Simulation summary

Q: What does r2SCAN give for Lu$_5$Pd$_2$Sb [I4/mcm, No. 140]?
A: The energy above hull (E$_{hull}$) is 0.0 meV per atom, the E$_{coh}$ is 4.86 eV/atom, the N(E$_F$) is 0.44 per eV per atom, the γ$_{band}$ is 8.24 mJ/(mol K²), the calculated density is 10.59 g/cm³ and the ΔH$_f$ (incl. SOC) is -0.813 eV/atom.